Computed values

| Compound | Space group | System | Theory | Longest Zn–neighbour distance in the first coordination sphere [Å] | (001) out-of-plane strain [%] |
|---|---|---|---|---|---|
| Ba5ZnCd5 | Amm2 | -1% biaxial strain in the (001) plane | r2SCAN | 2.845 | 1.038 |